formula, symmetry, system, functional, result
GaAl3GeAs2Se, Cm, -, hybrid DFT (HSE06), Γ-point frequency of the computational cell's topmost phonon branch 385.6 cm⁻¹; ΔE_mix vs. I-42m Ga4GeAs2Se and I-42m Al4GeAs2Se 0.060 meV/atom
TaRb3SeTe3, Cm, "Cm-type order, 47% pairs of dissimilar atoms", PET-OMat-S (machine-learned potential), Γ-point frequency of the computational cell's topmost phonon branch 274.8 cm⁻¹
ordered CsCaBr2.5Cl0.5, Amm2, -, DFT (r2SCAN), Γ-point frequency of the computational cell's topmost phonon branch 253.3 cm⁻¹; ΔE_mix vs. P4/mbm CsCaCl3 and P4/mbm CsCaBr3 0.278 meV/atom
CaCs2ICl3, Immm, -, PET-MAD-S 1.6 (machine-learned potential), Γ-point frequency of the computational cell's topmost phonon branch 262.0 cm⁻¹